First-principles data

cubic FeGaHfIr (F$\bar{4}$3m) by HISS → cell volume V (16 atoms) 231.5 Å³
orthorhombic BaF2 (Pnma) by PET-OMAD-S (machine-learned potential) → volume of the conventional unit cell (Z = 4) 211.0 Å³, volume per atom 17.58 Å³
orthorhombic HfO$_6$Sr$_2$Zr (Pmna) by PBE → unit cell volume 282.6 Å³, number of formula units Z 2
BePb2SnTe4 (P2/m) by PET-MAD-S 1.6 (machine-learned potential) → cell volume V 242.3 Å³, number of atoms in the cell 8
rhombohedral MnNi$_3$O$_8$Ti$_2$ (R$\bar{3}$m) by SevenNet-0 (machine-learned potential) → cell volume (hexagonal axes) 460.6 Å³, number of atoms in the cell 42
tetragonal AgAuCdSe$_4$Si (I$\bar{4}$) by PET-OMat-S (machine-learned potential) → volume of the unit cell (16 atoms) 421.4 Å³
monoclinic Mg$_2$O$_8$Te$_3$ (C2/c) by r2SCAN → cell volume (Z = 4) 759.7 Å³
hexagonal AgGaSc (P6$_3$/mmc) by PBEsol → unit cell volume (Z = 2) 106.8 Å³, volume per atom 17.79 Å³
orthorhombic B$_2$OTi$_3$ (Cmmm) by r2SCAN → unit cell volume 123.0 Å³, number of formula units Z 2
triclinic B$_2$GeO$_3$S$_3$Zr (P1) by r2SCAN → volume of the conventional unit cell 174.7 Å³, number of atoms in the cell 10
4H-germanium carbide by HSE06 → unit cell volume 94.81 Å³, number of atoms in the cell 8
hexagonal Ag$_3$GeLa$_3$Si$_2$ (P$\bar{6}$) by PBEsol → volume of the conventional unit cell 198.4 Å³, number of atoms in the cell 9, volume per atom 22.04 Å³
rhombohedral Pb$_5$S$_2$Se$_2$Te (R$\bar{3}$m) by PBEsol → unit cell volume (hexagonal axes) 845.6 Å³, number of formula units Z 3
Ca2Mo3O8 (P-1) by r2SCAN+U+rVV10 → unit cell volume 172.8 Å³, number of formula units Z 1, volume per atom 13.29 Å³
Zn3Sn4O7 (Cmc21) by HSE06 → unit cell volume 961.5 Å³, number of atoms in the cell 56
monoclinic Br$_5$InSeTi (P2) by r2SCAN+rVV10 → unit cell volume 462.1 Å³, number of formula units Z 2
orthorhombic ordered Mg$_{0.8}$Cd$_{0.2}$O (Immm) by PET-OMat-S (machine-learned potential) → conventional cell volume (20 atoms) 211.0 Å³
hexagonal Al$_5$N$_4$Sc$_8$ (P6$_3$/m) by r2SCAN → unit-cell volume 536.9 Å³, number of formula units Z 2, volume per atom 15.79 Å³
monoclinic Ca$_4$O$_5$S$_3$Sn$_2$ (Pm) by r2SCAN → conventional cell volume 245.1 Å³, number of formula units Z 1, volume per atom 17.51 Å³
trigonal CGaMoZr (P3m1) by HSE06 → volume of the unit cell (16 atoms) 235.6 Å³, volume per atom 14.73 Å³
hexagonal GeO$_2$ (germanium(IV) oxide) (P6$_3$/mmc) by CHGNet 0.3.0+D3(BJ) (machine-learned potential) → cell volume 251.9 Å³, number of formula units Z 4, volume per atom 20.99 Å³
ScMnC2 (P4/nmm) by mBEEF (remark: doubtful) → unit cell volume 85.58 Å³, number of atoms in the cell 8
trigonal MgSb$_5$ (P3m1) by r2SCAN+rVV10 → volume of the conventional unit cell (72 atoms) 2136 Å³
hexagonal Cs$_3$NaS (P6$_3$/mmc) by PBE → cell volume V 716.1 Å³, number of formula units Z 2
C14 Laves phase Co$_2$Nb by SevenNet-l3i5 (machine-learned potential) → cell volume V 153.6 Å³, number of atoms in the cell 12, volume per atom 12.80 Å³
monoclinic Al$_3$GaIn$_2$P$_6$ (Cm) by PET-MAD-S 1.6 (machine-learned potential) → unit cell volume (Z = 2) 530.9 Å³
orthorhombic NbVW$_2$ (Cmmm) by r2SCAN → cell volume V 125.4 Å³, number of atoms in the cell 8, volume per atom 15.68 Å³
hexagonal AcCsS$_2$ (P6$_3$/mmc) by SCAN+rVV10 → conventional cell volume (8 atoms) 274.6 Å³
scheelite scandium orthovanadate by PET-OMAD-S (machine-learned potential) → volume of the conventional unit cell 246.6 Å³, number of formula units Z 4
tetragonal CHfN$_3$V$_3$ (P4/mmm) by r2SCAN → volume of the conventional unit cell 79.11 Å³, number of formula units Z 1, volume per atom 9.889 Å³
cubic AgCl$_6$Cs$_2$Y (Fm$\bar{3}$m) by PET-OMat-S (machine-learned potential) → unit cell volume (Z = 4) 1276 Å³
Y2MnS4 (Fd-3m) by LDA → cell volume V (Z = 8) 1258 Å³